Calculated properties

- TiSi3O8 (Cmmm): PET-MAD-S 1.6 (machine-learned potential) cell volume 202.0 Å³, number of formula units Z 2
- AgCoPd2As2 (P-4m2): PET-OMat-S (machine-learned potential) cell volume 94.95 Å³, number of atoms in the cell 6
- ZnCdTe2 (P-4m2): PET-MAD-S 1.6 (machine-learned potential) cell volume 126.8 Å³, number of formula units Z 1
- Cs3LaI6 (P42/m): r2SCAN+rVV10 cell volume 960.6 Å³, number of atoms in the cell 20, volume per atom 48.03 Å³
- ZrMoO5 (P-1): r2SCAN+rVV10 cell volume 854.7 Å³, number of formula units Z 10, volume per atom 12.21 Å³
- RbBrF2 (R-3m): r2SCAN+rVV10 cell volume (hexagonal axes, Z = 3) 312.7 Å³, volume per atom 26.06 Å³
- MoTcCl7 (C2/m): r2SCAN+rVV10 cell volume (Z = 4) 835.6 Å³
- LaInF4 (C2/c): HSE06 cell volume 552.0 Å³, number of formula units Z 4, volume per atom 23.00 Å³
- Zr2Pd2Sn (P42/mnm): r2SCAN cell volume 384.2 Å³, number of atoms in the cell 20
- CoNi3Si8 (Pmmm): PET-OMat-S (machine-learned potential) cell volume (12 atoms) 157.2 Å³
- Pt5Ni (Amm2): EAM (force field) cell volume (12 atoms) 172.8 Å³
- Ga3LuO6 (R3): PBE cell volume (hexagonal axes, Z = 3) 328.0 Å³, volume per atom 10.93 Å³
- HfTiTe6 (Pm): rVV10 cell volume 235.1 Å³, number of formula units Z 1, volume per atom 29.38 Å³
- Tl2ThF6 (P-62m): optB86b-vdW cell volume 157.5 Å³, number of atoms in the cell 9
- C18H24N6O6S2 (P-1): r2SCAN+rVV10 cell volume 537.0 Å³, number of atoms in the cell 56
- nichromite (NiCr2O4): r2SCAN cell volume (Z = 8) 570.1 Å³
- Zr2Ta2Ge3 (C2/m): PET-OMAD-S (machine-learned potential) cell volume 250.1 Å³, number of atoms in the cell 14
- La4Al2O (I4/mmm): PBEsol cell volume (Z = 2) 382.8 Å³, volume per atom 27.35 Å³
- Ti2Ni3Ir3 (Pmmm): r2SCAN cell volume (Z = 1) 103.6 Å³, volume per atom 12.95 Å³
- Mn3Si (Pm-3n): MACE-MPA-0 (machine-learned potential) cell volume 88.97 Å³, number of formula units Z 2
- Nb4MnSi3 (I4/mcm): r2SCAN cell volume 489.0 Å³, number of formula units Z 4, volume per atom 15.28 Å³
- Mg4BeSi10O25 (Cc): r2SCAN cell volume 2157 Å³, number of atoms in the cell 160
- CsGeO6Cl (P312): r2SCAN cell volume 132.9 Å³, number of atoms in the cell 9, volume per atom 14.76 Å³
- BaSr2S3 (P-3m1): PBEsol cell volume (6 atoms) 169.6 Å³, volume per atom 28.26 Å³